1. Ba₂In₂Sn₇ [C2/m, no. 12]: r²SCAN electrons per atom (filled shells, Ba 5p) 6.0, band centre from the Fermi level (filled shells, Ba 5p) -13.89 eV, electrons per atom (filled shells, In 5s) 1.5, band centre from the Fermi level (filled shells, In 5s) -4.56 eV, electrons per atom (filled shells, In 5p) 1.8, band centre from the Fermi level (filled shells, In 5p) -2.84 eV